{"compound": "TaHfN2", "space_group": "P-3m1", "system": "substitutional zirconium on the hafnium site (Zr_{Hf}), 1-in-9 replacement", "method": "GGA-PBEsol", "density of states within about 0.4 eV of the Fermi level [states/eV per atom]": 0.411}
{"compound": "a-Si-Ca-O-N (cation ratio Si:Ca = 62:38, N/(N+O) = 0.18)", "method": "r²SCAN+rVV10", "remark": "a learned potential made the glass", "harmonic heat capacity (100 K) [J/(g K)]": 0.272, "harmonic heat capacity (150 K) [J/(g K)]": 0.425, "harmonic heat capacity (200 K) [J/(g K)]": 0.547, "harmonic heat capacity (250 K) [J/(g K)]": 0.644, "harmonic heat capacity (300 K) [J/(g K)]": 0.723, "harmonic heat capacity (400 K) [J/(g K)]": 0.838}
{"compound": "C10H12F6O6", "space_group": "P21/c", "method": "r²SCAN+rVV10", "distance to the next valence band [eV]": 0.00}
{"compound": "RuNbSi", "space_group": "Pnma", "method": "r²SCAN", "bulk modulus [GPa]": 242}
{"compound": "CsCl-type RuSi", "space_group": "Pm-3m", "system": "Sc substituting for Ru, 1 in 16", "method": "HSE", "substitution energy [eV]": 3.0}
{"compound": "TiNbO4", "space_group": "I-4m2", "system": "+2% uniaxial strain along [001]", "method": "r²SCAN-L", "net moment [μB per atom]": 0.1}
{"compound": "AuCsCl6", "space_group": "R-3", "method": "r²SCAN", "remark": "doubtful", "hole mass (harmonic mean over directions) [m_e]": 4.965}
{"compound": "indium vanadate", "space_group": "Pnc2", "system": "T/K = 300", "method": "r²SCAN", "frequency below which heat is carried in 100 nm grains (50%) [cm-1]": 90, "frequency below which heat is carried in 100 nm grains (90%) [cm-1]": 302}
{"compound": "CdGe7P2", "space_group": "I-4m2", "method": "r²SCAN+rVV10", "volume [Å³ per atom]": 23}
{"compound": "NiCoFeV", "space_group": "Pmmm", "method": "r²SCAN", "log moment slope with log volume": 1.69, "hydrostatic bulk modulus [GPa]": 182}
{"compound": "KNb3O12Te2", "space_group": "Pbcm", "method": "r²SCAN shifted to the HSE06 gap", "onset of direct absorption at 1 per μm [eV]": 4.20, "calculated onset above band gap [eV]": 0.33, "onset of direct absorption at 10 per μm [eV]": 4.72, "direct absorption at 589 nm [per μm]": 0.00, "efficiency of an ideal solar cell 0.5 μm thick by direct absorption [%]": 0.0}
{"compound": "ZrMg6Sc5", "space_group": "Cmmm", "method": "r²SCAN", "field gradient Vzz (Zr) [×10²¹ V/m²]": -1.13, "field gradient's asymmetry (Zr)": 0.76, "quadrupole coupling size (Zr) [MHz]": 4.79, "highest NQR line (Zr) [MHz]": 1.32}